First-principles data

Ga5Ru6Ti [Cmmm, orthorhombic] by DFT-r2SCAN -> real relative permittivity (n² − k²) at 633 nm 7.2, ε″(633 nm) 10
RhCo2ScC [P4/mmm, tetragonal] by DFT-r2SCAN -> real relative permittivity (n² − k²) at 633 nm 7.7, ε″(633 nm) 21
AgIrYCa [P4mm, tetragonal] by DFT-r2SCAN -> real relative permittivity (n² − k²) at 633 nm -7.2, ε″(633 nm) 11
GaZn5Ba6 [Cmmm, orthorhombic] by DFT-r2SCAN -> real relative permittivity (n² − k²) at 633 nm -6.1, ε″(633 nm) 14
GaNiS2 [R3m, rhombohedral] by DFT-r2SCAN -> real relative permittivity (n² − k²) at 633 nm 4.6, ε″(633 nm) 5.6
Y3ScZn2 [P4/mmm] by DFT-r2SCAN -> real relative permittivity (n² − k²) at 633 nm 2.8, ε″(633 nm) 15
CaZn2Ga3 [Immm] by DFT-r2SCAN -> real relative permittivity (n² − k²) at 633 nm -15, ε″(633 nm) 27
Au2PdSc3 [P4/mmm, tetragonal] by DFT-r2SCAN -> real relative permittivity (n² − k²) at 633 nm -4.0, ε″(633 nm) 5.1
Al3Zn4AgCa2 [P-4m2, tetragonal] by DFT-r2SCAN -> real relative permittivity (n² − k²) at 633 nm -11, ε″(633 nm) 13
Be12Ta [I4/mmm, tetragonal] by DFT-r2SCAN -> real relative permittivity (n² − k²) at 633 nm 1.1, ε″(633 nm) 21
Nb2Ta2C3 [C2/m, monoclinic] by DFT-r2SCAN -> real relative permittivity (n² − k²) at 633 nm 5.8, ε″(633 nm) 22
CuNi4Ca [P-6m2, hexagonal] by DFT-r2SCAN -> real relative permittivity (n² − k²) at 633 nm -9.2, ε″(633 nm) 20